{"formula": "BaNi2(PO4)2", "sg": "R-3, #148", "case": "300 K", "xc": "r²SCAN+U", "third-order force as a percentage of the second-order force for classical thermal displacements": 14, "four-phonon scattering as a percentage of all scattering of heat-carrying phonons": 8, "percentage of lattice thermal conductivity from wave-like tunnelling": 5}
{"formula": "Ni2CuZn8", "sg": "C2/m, #12", "xc": "r2SCAN", "imaginary part of the dielectric constant due to interband transitions at 3 eV": 13, "imaginary part of the dielectric constant due to interband transitions at 5 eV": 6.3}